{"formula": "L12 Pd3Ti", "xc": "GGA-PBEsol", "volume of the unit cell (4 atoms) [Å³]": 57.78}